DFT results

PbSnHgS3 (I4mm) was studied in PET-OMAD-S (machine-learned potential), where its unit cell volume (Z = 2) equals 280.2 Å³.

Within PET-OMat-S (machine-learned potential), ZrScGa4 (P6/mmm) is found to have a unit cell volume (6 atoms) of 106.6 Å³ and a volume per atom of 17.77 Å³.

Within DFT-r2SCAN, BaCoS2 (P-1) is found to have a cell volume V of 369.6 Å³ and a number of formula units Z of 4.

Within DFT-PBEsol, SnSi3C4 (P3m1) is found to have a unit-cell volume of 93.24 Å³ and a number of atoms in the cell of 8.

Within PBE+D3(BJ), TiS3 (P21/m) is found to have a unit cell volume of 142.1 Å³, a number of atoms in the cell of 8 and a volume per atom of 17.77 Å³.

Sc3In3Al2N8 (P2/m) was studied in r²SCAN+D3(BJ), where its volume of the conventional unit cell equals 175.9 Å³ and its number of formula units Z equals 1.

Mo3W (Pm-3n) was studied in TM, where its volume of the conventional unit cell (8 atoms) equals 127.3 Å³.

Within PET-OMat-S (machine-learned potential), Mn3NiS6 (R-3) is found to have a unit cell volume (hexagonal axes, Z = 3) of 477.5 Å³ and a volume per atom of 15.92 Å³.

Na2SiS3 (Cc) was studied in r²SCAN+rVV10, where its volume of the unit cell (24 atoms) equals 523.9 Å³.

PtIn2 (C2/m) was studied in DFT-r2SCAN, where its unit cell volume equals 250.8 Å³, its number of atoms in the cell equals 12 and its volume per atom equals 20.90 Å³.

TbB2 (P6/mmm) was studied in BEEF-vdW, where its cell volume V (Z = 1) equals 36.87 Å³.

Within r²SCAN+D3(BJ), CO2 (Pbcn) is found to have a cell volume of 171.2 Å³ and a number of atoms in the cell of 12.